DFT results

Task: estimate the r²SCAN result for GaIn$_{2}$CoLa$_{6}$ [R-3, no. 148].
Answer: volume of the conventional unit cell (hexagonal axes) 877.8 Å³ and number of atoms in the cell 30